Experimentally, SrHCl (P4/nmm) has a density of 3.52 g/cm³ (PbFCl type).
Q: What does DFT-r2SCAN give for tetragonal SrHCl in P4/nmm, #129?
A: The shear modulus is 26.2 GPa, the Young's modulus is 65.2 GPa, the Poisson ratio is 0.24, the density is 3.51 g/cm³, the hydrostatic bulk modulus is 42.4 GPa and the universal anisotropy index is 0.24.

Q: What does r2SCAN+rVV10 give for tetragonal Cs3Sn2I2Cl5 in I4/mmm, #139?
A: The energy above hull is 8 meV/atom, the cohesive energy is 3.20 eV/atom, the density is 3.90 g/cm³ and the formation energy with spin-orbit coupling is -1.634 eV/atom.

Task: estimate the DFT-r2SCAN result for monoclinic Ir19Al16Si26 in C2, #5.
Answer: density 8.70 g/cm³, cohesive energy 5.79 eV/atom and states at Fermi level 0.25 per eV per atom

Q: What does SevenNet-l3i5 (machine-learned potential) give for LuNiIn2 in Cmcm (remark: doubtful: it relaxed to a cell whose proportions differ from the given one's by over 8%)?
A: The volume is 20.3 Å³/atom.

Q: What does DFT-r2SCAN give for BiAlCrO6 in P42nm?
A: The Neel temperature is 25 K, the mean field temperature is 39 K, the Curie Weiss temperature is -77 K, the magnon bandwidth is 13 meV, the fastest magnon speed is 6.9 km/s and the slowest magnon speed is 3.6 km/s.

Task: estimate the rev-vdW-DF2 result for LaAu2 in Cmmm (remark: doubtful: it includes the strain energy of another functional's geometry).
Answer: energy of formation -0.83 eV/atom

Q: What does DFT-r2SCAN give for rhombohedral Mo2Mn3Si in R-3m, #166 (at the lattice parameters of Nb2Mn3Si)?
A: The density of states within about 0.2 eV of the Fermi level is 0.844 states/eV per atom, the spin polarisation near the Fermi level is 17.99 % and the largest spin moment on one atom is 2.286 μB.

Task: estimate the DFT-r2SCAN result for LaIr2Sb2 in P4/nmm.
Answer: Curie temperature 148 K, mean field temperature 256 K, Curie Weiss temperature 256 K and magnon bandwidth 554 meV